Simulation summary

When Ca3MoN4 (Pmn21) (at 300 K) is calculated with r2SCAN, the phonon frequency below which 50% of the heat is carried is 66 cm-1 and the phonon frequency below which 90% of the heat is carried is 163 cm-1.